First-principles data

| crystal | space group | system | method | remark | result |
|---|---|---|---|---|---|
| GdBi2O4F | P4/mmm | - | r2SCAN | - | antiferromagnetic-to-paramagnetic transition temperature 1.3 K; mean-field ordering temperature 3.2 K; Weiss temperature θW -5.6 K; magnon energy bandwidth 0.24 meV; highest magnon speed 0.089 km s⁻¹; lowest magnon propagation speed 0.04 km s⁻¹ |
| NiCrO4 | Cmcm | - | r²SCAN+U | - | ΔE to next VB (same spin) 0.02 eV |
| SrRhPdGa2 | P4/nmm | - | r2SCAN | - | CIE 1976 lightness 81; a* 3; CIE b* 4; chroma C* 5 |
| Sr5Ga2 | Ibam | - | r2SCAN | - | average Bader charge of Sr 1.11 e; average Bader charge of Ga -2.78 e |
| amorphous Fe79W13Ta8 | - | - | r2SCAN | a learned potential made the glass | isochoric specific heat capacity from harmonic phonons at 100 K 0.174 J/g·K; isochoric specific heat capacity from harmonic phonons at 150 K 0.229 J/g·K; isochoric specific heat capacity from harmonic phonons at 200 K 0.257 J/g·K; isochoric specific heat capacity from harmonic phonons at 250 K 0.271 J/g·K; isochoric specific heat capacity from harmonic phonons at room temperature 0.280 J/g·K; isochoric specific heat capacity from harmonic phonons at 400 K 0.290 J/g·K |
| Th3As4 | I-43d | at 600 K | r²SCAN+rVV10 | - | phonon frequency below which 50% of the heat is carried for a grain size of 100 nm 55 1/cm; phonon frequency below which 90% of the heat is carried for a grain size of 100 nm 110 1/cm |
| NiCrTe4 | C2/m | - | r²SCAN+rVV10 | - | number of electrons in occupied 3d states per Ni atom 8.8; Ni 3d-band center vs. EF (occupied states) -2.51 eV; number of electrons in occupied 3d states per Cr atom 5.0; Cr 3d-band center vs. EF (occupied states) -2.03 eV; number of electrons in occupied 5s states per Te atom 1.9; Te 5s-band center vs. EF (occupied states) -11.35 eV |
| Cr3GaTiSe8 | R3m | point defect Ga_i^{0}, 26-atom cell | PBEsol+DMFT | - | largest long-lived d-shell local moment in the paramagnetic state 3.404 μB; maximum instantaneous local moment of a d shell 3.604 μB |